Calculated properties

YPdAl [Pnma], (001) surface, 15.3 Å film | HSE03 | work function: 3.2 eV
Sc4Se5 [C2/c] | r²SCAN+rVV10 | volume: 22 Å³/atom